r²SCAN+SOC predicts that C24H24MnN6O10 (space group No. 2) has a spin magnetization of 0.10 T.
r²SCAN+SOC predicts that NiMn2V3 (space group No. 123) has a spin magnetization of 0.27 T.
r²SCAN+SOC predicts that NaMn2CrF8 (space group Cmmm) has a spin magnetization of 0.99 T.
r²SCAN+SOC predicts that Cr2GaScO6 (space group No. 146) has a spin magnetization of 0.69 T.
r²SCAN+SOC predicts that IrFeSi (space group No. 62) has a spin magnetization of 0.84 T.
r²SCAN+SOC predicts that Pt2Ni (space group No. 63) has a spin magnetization of 0.43 T.
r²SCAN+SOC gives RhCoVGe (space group No. 119) a spin magnetization of 0.23 T.
r²SCAN+SOC predicts that Pt2RhCr (space group No. 123) has a spin magnetization of 0.48 T.
r²SCAN+SOC gives Ir2Co3 (space group No. 166) a spin magnetization of 1.30 T.
r²SCAN+SOC gives Ni13Fe3 (space group No. 187) a spin magnetization of 1.25 T.
r²SCAN+SOC predicts that AuMn7N2 (space group No. 123) has a spin magnetization of 1.54 T.
r²SCAN+SOC predicts that AlMnCrW (space group No. 216) has a spin magnetization of 0.45 T.
r²SCAN+SOC predicts that Co3Rh2 (space group Immm) has a spin magnetization of 1.50 T.
r²SCAN+SOC predicts that CoMg3La4 (space group No. 123) has a spin magnetization of 0.06 T.
r²SCAN+SOC gives Pt4Pd7Ru (space group No. 164) a spin magnetization of 0.15 T.
r²SCAN+SOC gives CuPt4Ni3 (space group No. 51) a spin magnetization of 0.45 T.
r²SCAN+SOC gives PtPd4MnAs (space group No. 123) a spin magnetization of 0.49 T.
r²SCAN+SOC predicts that Fe2AlSi (space group P4/mmm) has a spin magnetization of 0.11 T.
r²SCAN+SOC predicts that Co5Si (space group No. 123) has a spin magnetization of 1.40 T.
r²SCAN+SOC gives Ni5Mn2Ge (space group No. 55) a spin magnetization of 1.29 T.
r²SCAN+SOC predicts that Pt5Ni2Co2 (space group No. 12) has a spin magnetization of 0.75 T.
r²SCAN+SOC gives AlFe5Mn2 (space group No. 139) a spin magnetization of 1.45 T.
r²SCAN+SOC gives Sr2MnF6 (space group P42/mnm) a spin magnetization of 0.38 T.
r²SCAN+SOC gives V2MnRu5 (space group I4/mmm) a spin magnetization of 0.33 T.